Crystal	Space group	Method	Remark	Result
K2GaBiO4	P2/m	r²SCAN	-	volume of the unit cell (Z = 1) 118.7 Å³
Pd2TeSe3	P21	MACE-MPA-0 (machine-learned potential)	-	volume of the unit cell 259.3 Å³; number of formula units Z 2
Ca7FeNb8F48	P-1	r²SCAN	-	volume of the unit cell (Z = 1) 1107 Å³; volume per atom 17.30 Å³
antiperovskite Ca3BiN	Pm-3m	r2SCAN+rVV10	-	volume of the unit cell 115.2 Å³; number of formula units Z 1
La8AuZn2	C2/m	PET-OMAD-S (machine-learned potential)	-	volume of the unit cell 636.9 Å³; number of formula units Z 2; volume per atom 28.95 Å³
La3YO6	Ia-3	HSE06	-	volume of the unit cell (80 atoms) 1391 Å³; volume per atom 17.39 Å³
TaV2Ga	P4/mmm	PBEsol	-	volume of the unit cell (Z = 1) 57.91 Å³; volume per atom 14.48 Å³
EuHfF7	P21	r2SCAN+rVV10	-	volume of the unit cell (Z = 2) 281.0 Å³; volume per atom 15.61 Å³
LuSc2Co3C6	C2	HSE06	-	volume of the unit cell (24 atoms) 255.3 Å³; volume per atom 10.64 Å³
CaRuSn	P4/nmm	r²SCAN	-	volume of the unit cell (Z = 2) 142.3 Å³; volume per atom 23.72 Å³
Ti3Co2Cu3	P-62m	SevenNet-l3i5 (machine-learned potential)	doubtful: it relaxed to a cell whose proportions differ from the given one's by over 8%	volume of the unit cell 108.6 Å³; number of formula units Z 1
V4ZnSi3	C2/m	r²SCAN	-	volume of the unit cell (Z = 16) 1682 Å³
HfPt2Si2	I4/mmm	r²SCAN	-	volume of the unit cell 159.2 Å³; number of formula units Z 2; volume per atom 15.92 Å³
NbW3	Immm	r²SCAN	-	volume of the unit cell 131.0 Å³; number of formula units Z 2
Ba2RhNbO6	Fm-3m	PET-OMAD-S (machine-learned potential)	-	volume of the unit cell (Z = 4) 521.4 Å³
YCu2	Imma	HSEsol	-	volume of the unit cell 209.6 Å³; number of atoms in the cell 12; volume per atom 17.47 Å³
CsMn2PSe	I4mm	r2SCAN+rVV10	-	volume of the unit cell 252.0 Å³; number of atoms in the cell 10; volume per atom 25.20 Å³
BaNiO2	P3121	r2SCAN+U	-	volume of the unit cell (Z = 3) 199.8 Å³; volume per atom 16.65 Å³
SrCaZr2O6	P4/mmm	r²SCAN	-	volume of the unit cell 140.8 Å³; number of formula units Z 1
SrZnGa2	Cmcm	r2SCAN+D3(BJ)	-	volume of the unit cell (Z = 4) 331.6 Å³
H2BPO5	P1	r2SCAN+rVV10	-	volume of the unit cell (Z = 1) 83.07 Å³
ordered W0.5Mo0.5Cl3	P1	r2SCAN+rVV10	-	volume of the unit cell (8 atoms) 178.6 Å³
Tl3NbS4	I-43m	PET-OMAD-S (machine-learned potential)	-	volume of the unit cell 435.4 Å³; number of atoms in the cell 16
Ca3SnBr8	R-3m	r2SCAN+rVV10	-	volume of the unit cell (hexagonal axes, Z = 3) 1173 Å³
GaB2AsSb2	P3m1	r²SCAN	-	volume of the unit cell (Z = 1) 119.0 Å³; volume per atom 19.84 Å³
TlGeP	P3m1	r²SCAN	-	volume of the unit cell 156.1 Å³; number of formula units Z 2
Na4MgTe2Br2	I4/mmm	LDA	-	volume of the unit cell (18 atoms) 459.1 Å³
calcite (CaCO3)	-	r²SCAN	-	volume of the unit cell (hexagonal axes) 368.7 Å³; number of atoms in the cell 30
ScSnIO6	P312	PET-OMat-S (machine-learned potential)	-	volume of the unit cell (9 atoms) 132.5 Å³
KLiTe	Pnma	r2SCAN+SOC	-	volume of the unit cell 349.8 Å³; number of atoms in the cell 12
GaZrS3Br	R-3	r2SCAN+rVV10	-	volume of the unit cell (hexagonal axes, Z = 6) 958.3 Å³
LiSc3Au4	Im-3m	PBEsol	-	volume of the unit cell 289.9 Å³; number of atoms in the cell 16